Calculated properties

compound; space group; method; magnetic moment [μB per formula unit]
CoO8Cl2; R-3, No. 148; r²SCAN+rVV10; 3.00